Simulation summary

* Co2Ir (#156): DFT (PBEsol) total magnetic moment 0.00 μB per formula unit
* RhNiBa3O6 (#167): PBE+U (remark: another spin order may be lower) total spin moment 1.00 μB/formula unit
* RhLi2Cs2O4 (#71): DFT (PBEsol) (remark: other calculations of this phase find no net moment) magnetic moment 1.00 μB per formula unit
* PbCoNb (#189): r2SCAN meta-GGA (remark: another spin order may be lower) total spin moment 1.15 μB per formula unit
* NbGe2 (I4/mmm): r2SCAN meta-GGA magnetic moment 0.00 μB per formula unit
* Nb3Zr (#129): r2SCAN meta-GGA magnetic moment 0.00 μB per formula unit
* CrIr2Rh (Ama2): DFT-LDA magnetic moment 0.23 μB per formula unit
* AlMn2Fe2 (#166): HISS (remark: another spin order may be lower) magnetic moment 14.03 μB per formula unit
* Ni9PtMn2 (#164): LDA (VWN) (remark: another spin order may be lower) net moment 11.55 μB/formula unit
* rhombohedral ZrPbO3 (#160): vdW-DF-cx magnetic moment 0.00 μB per formula unit
* CaB2O4(I): HSE06 hybrid DFT total spin moment 0.00 μB per formula unit
* Na2SiN2 (#72): HSEsol magnetic moment 0.00 μB/formula unit
* MnSrGe (#129): PBEsol+SOC (remark: other calculations of this phase find no net moment) total spin moment 2.17 μB/formula unit
* hexagonal Gd2O2S (#164): DFT (PBEsol) (remark: other calculations of this phase find no net moment) net moment 14.0 μB per formula unit
* Ni2KO3 (#12): r2SCAN meta-GGA magnetic moment 0.00 μB per formula unit
* Ga2Fe3Zr3Si (#189): DFT (PBE) net moment 0.00 μB/formula unit
* Fe2Ca3N4 (#44): r2SCAN meta-GGA total magnetic moment per formula unit 0.00 μB
* CoCaBaO4 (#11): r2SCAN+U net magnetic moment 0.00 μB per formula unit
* RuFeTi2 (#225): DFT (PBEsol) magnetic moment 0.00 μB/formula unit
* Al2GaTe3 (#12): r2SCAN+rVV10 net magnetic moment 0.00 μB per formula unit
* BeW3TaB3 (#25): r2SCAN meta-GGA magnetic moment per formula unit 0.00 μB
* Ir2In2O7 (#227): r2SCAN meta-GGA magnetic moment 2.00 μB per formula unit
* FeMgCaTe3 (#2): r2SCAN meta-GGA net moment 0.00 μB per formula unit
* BiFeB2O6 (#148): r2SCAN+U magnetic moment per formula unit 0.00 μB